1. In$_3$MoO$_7$ (indium molybdenum oxide) [P2$_1$, no. 4]: r2SCAN+U shear modulus 71 GPa, Young's modulus 186 GPa
2. MgS$_2$ (magnesium sulfide) [Pnnm, no. 58]: r²SCAN lowest optical phonon at the zone centre (negative if imaginary) 91.62 cm⁻¹, mean lattice thermal conductivity at 300 K 12.09 W/(m K), mean lattice thermal conductivity at 300 K with a single isotope of each element 12.35 W/(m K)
3. Sc2SeO6 [P321]: r²SCAN electrons per atom (filled shells, Sc 3d) 1.1, band centre from the valence band top (filled shells, Sc 3d) -2.67 eV, electrons per atom (filled shells, Se 4p) 1.4, band centre from the valence band top (filled shells, Se 4p) -6.16 eV, electrons per atom (filled shells, O 2p) 4.9, band centre from the valence band top (filled shells, O 2p) -2.32 eV
4. Hf$_2$MoSb (hafnium molybdenum antimonide) [P4/mmm, no. 123]: r²SCAN formation energy -0.34 eV/atom
5. MgZn$_2$As$_2$ (magnesium zinc arsenide) [P$\bar{3}$m1, no. 164], electrons: HSE06 with spin–orbit coupling highest power factor over relaxation time (with a coefficient of at least 100 microvolt per K, 900 K) 66 ×10¹⁰ W/(m K² s)
6. Bi$_2$MnPdO$_6$ (bismuth manganese palladium oxide) [R3, no. 146]: r2SCAN+U bulk over shear modulus 2.42, longitudinal sound speed 4.42 km/s, transverse sound speed 2.28 km/s, mean sound speed 2.56 km/s, Debye temperature 324 K, minimum lattice thermal conductivity 0.91 W/(m K)
7. alpha-quartz SiO2 [P3221], C on O's site next to Zr on Si's site: HSE (remark: C_O–Zr_Si(+4) has rearranged away from the named sites; C_O–Zr_Si(+4) may not be converged; the host may rearrange around C_O–Zr_Si(+4); a lower state of C_O–Zr_Si(+4) may be missing) binding energy (positive if they attract) (Fermi level at the valence band's top) 2.63 eV
8. trigonal SiO$_2$ (10$\bar{1}$0)/YTaO$_4$ (001) heterostructure: r2SCAN+rVV10 with HSE06 band edges valence offset (film less substrate) -1.26 eV, conduction offset (film less substrate) 0.971 eV